* cooperite (platinum monosulfide): PBE unit-cell volume (Z = 2) 76.10 Å³
* AlCo2Nb in P4/mmm: MACE-MPA-0 (machine-learned potential) cell volume 52.14 Å³, number of atoms in the cell 4
* Mg3P4Y2 in P3m1: r2SCAN+rVV10 unit cell volume (Z = 6) 1124 Å³, volume per atom 20.82 Å³
* F6KNi2 in I-4m2: HSE06 unit cell volume (Z = 2) 237.8 Å³, volume per atom 13.21 Å³
* half-Heusler yttrium platinum antimonide: r2SCANh conventional cell volume 283.6 Å³, number of formula units Z 4
* Ag2GeS2Se2Zn in Fmm2: r2SCAN unit cell volume (Z = 4) 738.1 Å³, volume per atom 23.06 Å³
* STe3Zn4 in Cm: LDA unit-cell volume 400.7 Å³, number of formula units Z 2
* Ba3Ga4Ge2 in C2/m: SevenNet-l3i5 (machine-learned potential) unit cell volume (Z = 2) 522.1 Å³
* LiAlSiS4 in C2: r2SCANh unit cell volume 581.0 Å³, number of atoms in the cell 28
* Zr4SnC2Se in P-6m2: PBEsol cell volume V (8 atoms) 134.5 Å³
* AlAsInSb in Pmm2: LDA unit cell volume 111.4 Å³, number of atoms in the cell 4
* wurtzite zinc(II) selenide: r2SCAN cell volume 90.47 Å³, number of atoms in the cell 4
* Al2Ni3Ti in P-3m1: EAM (force field) cell volume (6 atoms) 82.50 Å³, volume per atom 13.75 Å³
* hcp Ir in P63/mmc: GFN1-xTB (tight binding) unit-cell volume (2 atoms) 30.85 Å³, volume per atom 15.42 Å³
* GeHfSeTe3 in P21/m: r2SCAN conventional cell volume 377.2 Å³, number of atoms in the cell 12
* C8H14Cl2Cu2N4S2 in P21/c: r2SCAN+rVV10 volume of the unit cell 718.1 Å³, number of atoms in the cell 64, volume per atom 11.22 Å³
* AsGa6P2Sb3 in C2/m: PBEsol volume of the unit cell (Z = 2) 482.8 Å³
* GeSe in R-3m: LDA volume of the conventional unit cell (hexagonal axes, Z = 6) 267.3 Å³, volume per atom 22.28 Å³
* AuBaMg2Pt in Fmm2: PBEsol unit cell volume (20 atoms) 465.6 Å³
* AgIn2F7 in R-3m: PBEsol unit cell volume (hexagonal axes, Z = 3) 398.6 Å³, volume per atom 13.29 Å³
* CsF6LiTi in Pbcn: r2SCAN unit cell volume (72 atoms) 1122 Å³, volume per atom 15.58 Å³
* HfO4Sn in P-421m: r2SCAN cell volume V (Z = 2) 148.3 Å³
* Ag4CuPd5 in P4/mmm: PBEsol unit cell volume (Z = 1) 150.1 Å³, volume per atom 15.01 Å³
* Fe2RbS3 in Cmcm: r2SCAN+rVV10 cell volume V (Z = 4) 554.2 Å³, volume per atom 23.09 Å³